Computed values

Compound, Symmetry, Functional, Energy above hull [meV/atom], Cohesive energy [eV/atom], States at Fermi level [per eV per atom], Unenhanced Sommerfeld coefficient [mJ/(mol K²)], Density [g/cm³]
orthorhombic Pd2CuIn, Pmmn, r²SCAN, 16, 4.05, 0.29, 2.72, 10.65
La3Ni2Rh2Si4, Immm, r²SCAN, 49, 5.49, 0.65, 16.7, 6.75